First-principles data

According to r2SCAN meta-GGA, CrRh2Zn (P4/mmm) has a cell volume of 53.80 Å³ and a number of formula units Z of 1.

According to r2SCAN meta-GGA, Mg₂CdO₃ (P3̄m1, no. 164) has a cell volume (Z = 1) of 63.24 Å³ and a volume per atom of 10.54 Å³.

According to r2SCAN+U, CrSnO₄ (I4₁md, no. 109) has a cell volume of 259.4 Å³, a number of formula units Z of 4 and a volume per atom of 10.81 Å³.

According to rev-vdW-DF2, GaB₃N₂Sb₂ (Pmm2, no. 25) has a cell volume (8 atoms) of 131.7 Å³.

According to MACE-MPA-0+D3(BJ) (machine-learned potential), GaAlP₂ (Cm, no. 8) has a cell volume of 162.8 Å³, a number of formula units Z of 2 and a volume per atom of 20.35 Å³.

At the r2SCAN+rVV10 level, ICl3 (P-1) shows a cell volume of 237.2 Å³ and a number of atoms in the cell of 8.

According to r2SCAN meta-GGA, Mo5Ge3 (I4/mcm) has a cell volume of 481.0 Å³ and a number of atoms in the cell of 32.

According to GAM, Al3Au4Zn (P4/mmm) has a cell volume of 133.1 Å³ and a number of atoms in the cell of 8.

According to DFT (PBEsol), SrPtZn₂Si (I4mm, no. 107) has a cell volume (Z = 2) of 188.4 Å³.

At the DFT-LDA level, GaV4N3 (P-6m2) shows a cell volume of 75.76 Å³ and a number of formula units Z of 1.

At the DFT (PBEsol) level, MgGa₂S₂Se₂ (C2, no. 5) shows a cell volume of 326.0 Å³, a number of atoms in the cell of 14 and a volume per atom of 23.28 Å³.

According to DFT (PBE), CaAuAl (Pnma, no. 62) has a cell volume of 260.3 Å³ and a number of atoms in the cell of 12.